First-principles data

Formula	Symmetry	Functional	Distance to the next valence band [eV]
Rb6ICl5	C2/m, No. 12	r²SCAN+rVV10	0.00
2H-SnS2	-	r²SCAN+rVV10	0.02
Cs2KScSb2	Ibam, No. 72	r²SCAN+rVV10	0.38
NaCdVO4	Cmcm, No. 63	r²SCAN	0.15